DFT results

Calculations on β-Sn [I4$_1$/amd] (P = 3 GPa) with DFT (PBEsol) yield a lowest Γ-point phonon frequency excluding acoustic modes (imaginary reported as negative) of 47.11 cm^-1.

With DFT (PBEsol), we obtain for TaNaN$_2$ [R$\bar{3}$m] a lowest Γ-point phonon frequency excluding acoustic modes (imaginary reported as negative) of 59.56 cm^-1.

Calculations on PbSiGe2 [P-4m2] with DFT-LDA yield a lowest Γ-point phonon frequency excluding acoustic modes (imaginary reported as negative) of 50.74 cm^-1.

With PET-MAD-S 1.6 (machine-learned potential), we obtain for γ-TiAl [P4/mmm] a lowest Γ-point phonon frequency excluding acoustic modes (imaginary reported as negative) of 293.9 cm^-1.